Calculated properties

DFT-r2SCAN run on Zn₂Pd₃Y in P6₃/mmc finished: E_form = -0.73 eV/atom
DFT-r2SCAN run on ZrCuP2 in P4/nmm finished: E_form = -0.85 eV/atom
DFT-r2SCAN run on AuCu₂GeS₄ in I4̄2m finished: E_form = -0.29 eV/atom
DFT-r2SCAN run on CuCoRuTi₃ in I4/mmm, I4/mmm order with 100% unlike pairs (remark: doubtful: it includes the strain energy of another functional's geometry) finished: E_form = -0.41 eV/atom
DFT-r2SCAN run on NbZrGe in I4/mmm finished: E_form = -0.78 eV/atom
DFT-r2SCAN run on Sc₂CaSe₄ in I422 finished: E_form = -1.77 eV/atom
DFT-PBEsol run on Fe14CoIn in Cmmm finished: E_form = 0.08 eV/atom
r2SCAN+rVV10 run on AgPtBa₄ in C2/c finished: E_form = -0.37 eV/atom
DFT-r2SCAN run on SrCoGe in Pnma finished: E_form = -0.31 eV/atom
DFT-r2SCAN run on ZnLiKO₂ in C2/m finished: E_form = -1.72 eV/atom
PET-OMat-S (machine-learned potential) run on Al₆Ni₄CoIr in I4mm finished: E_form = -0.68 eV/atom
DFT-r2SCAN run on Co4Ni15Zn in P4/mmm finished: E_form = -0.02 eV/atom
PET-OMat-S+D3(BJ) (machine-learned potential) run on bismuth selenochloride (BiSeCl) in P6₃mc finished: E_form = -0.79 eV/atom
DFT-r2SCAN run on Cu₂Zn₀.₂₅Mn₀.₇₅SiSe₄ in Pmn2₁, random alloy finished: E_form = -0.51 eV/atom
DFT-r2SCAN run on V₄Ga₂O₉ in P3̄c1 finished: E_form = -2.43 eV/atom
r2SCAN+rVV10 run on Sn3O5 in P21/c finished: E_form = -1.82 eV/atom